DFT results

Crystal & Space group & Functional & Result \\
\hline
CdSiPAs & I2$_{1}$2$_{1}$2$_{1}$, no. 24 & PBEsol & unit-cell volume 356.7 Å³; number of atoms in the cell 16 \\
ZrTiGe$_{2}$Te$_{2}$ & P4mm, no. 99 & PBEsol & unit-cell volume 119.6 Å³; number of formula units Z 1; volume per atom 19.94 Å³ \\
Hf$_{2}$ZrSe$_{4}$Te$_{2}$ & C2/m, no. 12 & PBE+D3(BJ) & volume of the conventional unit cell (18 atoms) 467.7 Å³ \\
MoZn$_{4}$ & Im$\bar{3}$m, no. 229 & TM & unit cell volume (Z = 2) 200.6 Å³; volume per atom 20.06 Å³ \\
Y$_{3}$Ge$_{5}$ & Fdd2, no. 43 & r2SCAN & conventional cell volume 1377 Å³; number of atoms in the cell 64; volume per atom 21.51 Å³ \\
CePtSi & I4$_{1}$md, no. 109 & SevenNet-0 (machine-learned potential) & unit-cell volume (12 atoms) 251.7 Å³; volume per atom 20.98 Å³ \\
Ni3Pd & Cmmm & PET-OMat-S (machine-learned potential) & cell volume 97.65 Å³; number of atoms in the cell 8 \\
SrNiIrB$_{2}$ & I$\bar{4}$m2, no. 119 & r2SCAN & unit cell volume 149.2 Å³; number of atoms in the cell 10; volume per atom 14.92 Å³ \\